Calculated properties

monoclinic AgHP2O6 [C2/c, monoclinic] was studied in r2SCAN+rVV10, where its effective mass of electrons equals 0.91 m_0.
Y6FeBr10 [P-1] was studied in r2SCAN+rVV10, where its effective mass of electrons equals 2.00 m_0.
CdB2O3F2 [P31m] was studied in SCAN+rVV10, where its effective mass of electrons equals 0.54 m_0.
monoclinic C10H4Cl2N4S4 [P2_1/c, monoclinic] was studied in r2SCAN+rVV10, where its effective mass of electrons equals 0.93 m_0.